{"compound": "calcium magnesium pyrophosphate (CaMgP2O7)", "space_group": "P-1", "system": "interstitial O", "method": "r2SCAN with HSE06 band edges", "photoluminescence linewidth at room temperature for recombination of a conduction-band electron with the defect in charge state -1 [eV]": 1.06}
{"compound": "αII-vanadyl phosphate", "system": "O-site F, Wyckoff site 8g, x = 0.05, y = 0.73, z = 0.78", "method": "r2SCAN+rVV10 with HSE06 band edges", "remark": "further charges may be stable", "free-to-bound emission linewidth at room temperature (hole capture in charge state 0) [eV]": 0.69}
{"compound": "Al1 O6 Sb1 Sn1", "space_group": "P-31c", "system": "vacant O site", "method": "r2SCAN with HSE06 band edges", "remark": "further charges may be stable", "free-to-bound emission linewidth at room temperature (hole capture in charge state +1) [eV]": 0.66}
{"compound": "Ga2 Ge1 Te1", "space_group": "I-42d", "system": "interstitial Te", "method": "r2SCAN+rVV10 with HSE06 band edges", "remark": "further charges may be stable", "free-to-bound emission linewidth at room temperature (hole capture in charge state -2) [eV]": 0.28}
{"compound": "Mg2CdO3", "space_group": "P-3m1", "system": "Fe on Mg's site", "method": "r2SCAN with HSE06 band edges", "photoluminescence linewidth at room temperature for recombination of a conduction-band electron with the defect in charge state +2 [eV]": 0.69}
{"compound": "Cu1 Ga1 Mg2 S4", "space_group": "I-42m", "system": "S-site F", "method": "r2SCAN with HSE06 band edges", "free-to-bound emission linewidth at room temperature (hole capture in charge state 0) [eV]": 0.50}
{"compound": "sinoite (disilicon dinitride oxide)", "system": "Si-site Fe", "method": "r2SCAN with HSE06 band edges", "photoluminescence linewidth at room temperature for recombination of a conduction-band electron with the defect in charge state 0 [eV]": 0.69}
{"compound": "palladium selenite (PdSeO3)", "space_group": "C2/m", "system": "O-site N, 4i site at (0.11, 0, 0.87)", "method": "r2SCAN+rVV10 with HSE06 band edges", "free-to-bound emission linewidth at room temperature (hole capture in charge state -1) [eV]": 0.44}
{"compound": "Ac1 O6 Tm1 W1", "space_group": "P312", "system": "H in an interstitial position", "method": "r2SCAN with HSE06 band edges", "free-to-bound emission linewidth at room temperature (hole capture in charge state 0) [eV]": 0.70}
{"compound": "PrOBr", "space_group": "P4/nmm", "system": "Br on O's site", "method": "r2SCAN+rVV10 with HSE06 band edges", "remark": "further charges may be stable", "free-to-bound emission linewidth at room temperature (hole capture in charge state 0) [eV]": 0.52}
{"compound": "Hf2ON2", "space_group": "P1", "system": "N vacancy, site 1a at 0.74 0.49 0.95", "method": "r2SCAN with HSE06 band edges", "photoluminescence linewidth at room temperature for recombination of a conduction-band electron with the defect in charge state +3 [eV]": 0.51}
{"compound": "InSbS", "space_group": "C2/m", "system": "Cl on S's site", "method": "r2SCAN+rVV10 with HSE06 band edges", "remark": "further charges may be stable", "free-to-bound emission linewidth at room temperature (hole capture in charge state -1) [eV]": 0.28}
{"compound": "La3ONS2", "space_group": "C2/m", "system": "O vacancy", "method": "r2SCAN with HSE06 band edges", "remark": "further charges may be stable", "free-to-bound emission linewidth at room temperature (hole capture in charge state +1) [eV]": 0.45}
{"compound": "breyite (CaSiO3)", "space_group": "P-1", "system": "Si vacancy, site 2i at 0.27 0.77 0.98", "method": "r2SCAN with HSE06 band edges", "remark": "further charges may be stable", "free-to-bound emission linewidth at room temperature (hole capture in charge state -2) [eV]": 0.83}
{"compound": "arsenic pentafluoride (AsF5)", "space_group": "I4/m", "system": "vacant F site, 8h position, fractional coordinates 0.07, 0.26, 0", "method": "r2SCAN+rVV10 with HSE06 band edges", "remark": "By its imaginary polar vibration the perfect crystal would distort at 0 K, and these numbers are for the undistorted form", "free-to-bound emission linewidth at room temperature (hole capture in charge state 0) [eV]": 1.02}
{"compound": "Ge2 N2 O1", "space_group": "Cmc21", "system": "Ge-site Al", "method": "r2SCAN with HSE06 band edges", "remark": "further charges may be stable", "photoluminescence linewidth at room temperature for recombination of a conduction-band electron with the defect in charge state 0 [eV]": 0.60}